- KPbMgCl6 in P-31c: r2SCAN+rVV10 minimum magnesium–chlorine bond distance d_min 2.51 angstrom, minimum lead–chlorine bond distance d_min 2.71 angstrom, minimum potassium–chlorine bond distance d_min 3.09 angstrom
- 2H-SiC in P63mc: G0W0 from r2SCAN, with spin-orbit coupling where it matters, averaged at 300 K, over all directions direction-averaged hole mass from G0W0 1.17 m₀; vs measured: SiC (phase not stated): hole mass 1 m_e (mean value)
- Cs2MnO4 in Pnma: r2SCAN+U formation enthalpy -1.71 eV atom⁻¹
- Co₄Ir₅ in Immm: r2SCAN total DOS at the Fermi energy calculated with SOC 1.07 per eV per atom, spin-orbit-corrected cohesive energy E_coh 5.55 eV atom⁻¹